Calculations on tetragonal Cu2AgO4 [I4_1/a] with r²SCAN (remark: the magnetic order is undecided) yield a magnetic moment of 0.99 μB per formula unit.
Calculations on Bi2Sb4Te6Se3 [P-3m1] with r2SCAN+D4 yield a magnetic moment of 0.00 μB per formula unit.
Calculations on Ca2BiAlO6 [R-3] with HSE06 yield a magnetic moment of 0.00 μB per formula unit.
Calculations on monoclinic PtCo2 [Cm] with BEEF-vdW yield a magnetic moment of 3.93 μB per formula unit.
Calculations on tetragonal Fe7Si [I4/mmm] with HSE06 yield a magnetic moment of 18.58 μB per formula unit.
With r²SCAN, we obtain for hexagonal Ni3Co3Fe [P6_3/m] a magnetic moment of 10.20 μB per formula unit.
Calculations on tetragonal GdBa2O4 [I4/mmm] with r²SCAN yield a magnetic moment of 6.00 μB per formula unit.
With r2SCAN+rVV10, we obtain for orthorhombic scandium(III) selenide [Pnma] a magnetic moment of 0.00 μB per formula unit.
Calculations on cubic Zn8TeSe7 [F-43m] with r²SCAN yield a magnetic moment of 0.00 μB per formula unit.
Calculations on Co2PtPd [P4/mmm] with HSE06 (remark: doubtful: the cell isn't fully relaxed) yield a magnetic moment of 5.27 μB per formula unit.
Calculations on rhombohedral Cu3LiGe2O6 [R-3c] with r²SCAN yield a magnetic moment of 0.00 μB per formula unit.
With PBE0, we obtain for elpasolite InNaCs2F6 a magnetic moment of 0.00 μB per formula unit.
With r²SCAN, we obtain for CaRu2Se5 [Pmn21] a magnetic moment of 0.00 μB per formula unit.
Calculations on trigonal Mn2CaFr3F9 [P-3m1] with r2SCAN+U yield a magnetic moment of 0.00 μB per formula unit.
Calculations on monoclinic iron(III) tantalate [P2/c] with r2SCAN+U yield a magnetic moment of 0.00 μB per formula unit.
Calculations on monoclinic Fe4Na3O8 [C2] with r²SCAN yield a magnetic moment of 1.00 μB per formula unit.
Calculations on α-iron sesquioxide [R-3c] with HSE06 yield a magnetic moment of 0.00 μB per formula unit.
With r²SCAN, we obtain for monoclinic Na3Cu2P3O12 [C2/c] a magnetic moment of 0.00 μB per formula unit.
Calculations on monoclinic Mo4SrBa5O18 [C2] with HSE06 yield a magnetic moment of 0.00 μB per formula unit.
With r²SCAN, we obtain for monoclinic GaFeCu2O4 [P2/m] a magnetic moment of 0.00 μB per formula unit.
Calculations on corundum-type Nb2Co4O9 with r2SCAN+D4 (remark: in its own antiferromagnetic order) yield a magnetic moment of 0.00 μB per formula unit.
Calculations on tetragonal InPd2La2 [P4/mbm] with r²SCAN yield a magnetic moment of 0.00 μB per formula unit.
Calculations on trigonal CdSb2O6 [P-31m] with r²SCAN yield a magnetic moment of 0.00 μB per formula unit.
Calculations on SnMnO4 [P21/c] with r²SCAN yield a magnetic moment of 0.00 μB per formula unit.
With r2SCAN+U, we obtain for rhombohedral Rh3CrO6 [R-3m] a magnetic moment of 0.00 μB per formula unit.
Calculations on tetragonal FeMnAs [P4/nmm] with LDA yield a magnetic moment of 0.00 μB per formula unit.
With r²SCAN, we obtain for trigonal Sn2BaAsN [P-3m1] a magnetic moment of 0.00 μB per formula unit.
With r²SCAN, we obtain for orthorhombic ReScO5 [Pnma] a magnetic moment of 0.00 μB per formula unit.
With PBE, we obtain for cubic PbY3 [Pm-3m] a magnetic moment of 1.37 μB per formula unit.
With r²SCAN, we obtain for tetragonal Zn5Cu2TiHf2 [P4/mbm] a magnetic moment of 1.12 μB per formula unit.
With r²SCAN, we obtain for CaNi4S2O6 [P-3m1] (remark: another spin order may be lower) a magnetic moment of 2.00 μB per formula unit.
Calculations on cubic FeCoLaSrO6 [F-43m] with r2SCAN+U yield a magnetic moment of 6.0 μB per formula unit.